Formula; Space group; System; Theory; Result
Cr1 Ni1 O8 P2; P21/m; -; r2SCAN+U; "energy above hull 66 meV/atom; density 3.79 g/cm³"
Ge2 In6 O9 Pt1; Fm-3m; antisite Pt on the In sublattice; HSE06; "transition level above valence band (-2/-3) 1.92 eV; transition level below conduction band (-2/-3) 0.62 eV"
Au2 Mn1 Pd3; Cmmm; -; r2SCAN; formation energy -0.30 eV per atom
chromium(III) nitride; P63/mmc; (10-10) surface, N-terminated, with 2 Cr beneath; r2SCAN; work function 4.57 eV
Ag1 Mn2 Te4; Fd-3m; -; r2SCAN+rVV10; "sizes of spin moments (with spin-orbit coupling, Mn) 3.93 μB; sizes of spin moments (with spin-orbit coupling, Te) 0.16 μB; net spin moment (with spin-orbit coupling) 7.16 μB per formula unit"
Ge2 Nb1 Ti2; P4/mbm; -; r2SCAN; "mean Bader basin volume (Ti) 11.0 Å³; mean Bader basin volume (Nb) 18.7 Å³; mean Bader basin volume (Ge) 20.0 Å³"
Tl2FBr; R-3m; on the lattice of Cs2FBr; MS2; theoretical band gap 2.55 eV
Cs3 S1 Te2; P-62m; -; r2SCAN+rVV10 shifted to the HSE06 gap; "refractive index at 589 nm (across c) 1.93; refractive index at 589 nm (along c) 2.50"